Simulation summary

formula; space group; case; theory; specific surface energy [J/m2]
BBeNb; P-6m2; (11-22) slab; r2SCAN; 3.59
TaTe4; P4/mcc; (110) slab, outermost layer Te, subsurface Te and Ta; r2SCAN+rVV10; 0.33
CaNbO4; P-1; (001) surface, ending in 2 O over Ca; r2SCAN; 1.04
AlInSe3; Cc; (010) slab; r2SCAN; 0.39
PbPoSn2Te2; P3m1; (12-32) slab; r2SCAN+rVV10; 0.39
PbSnGe2Te4; R3m; (01-18) surface; r2SCAN; 0.23
Ga2La3Sn3; Cmcm; (111) slab, outermost layer La, subsurface La and Ga; r2SCAN; 0.89
NaZnSb2; Pmmn; (102) surface; r2SCAN+rVV10; 0.47
CuNaO3Ti; C2/m; (11-1) slab; r2SCAN; 0.51
BaF4Mg; Cmc21; (110) slab, outermost layer F, subsurface Ba; r2SCAN; 0.66
CsLi12Na3O16Si4; I4/m; (001) slab, alternative termination; r2SCAN; 2.83
AgAl4K3O8; P212121; (001) slab; r2SCAN+rVV10; 1.46
AlN7Sc6; C2/m; (100) slab, 9.8 Å thick layer; r2SCAN+D3(BJ); 2.34
BNi3; Pnma; (301) slab, spin-restricted; r2SCAN; 2.71
B3O6Sb; C2; (20-1) slab; r2SCAN; 0.57
Fe2Co; P-3m1; (01-13) surface; r2SCAN; 2.69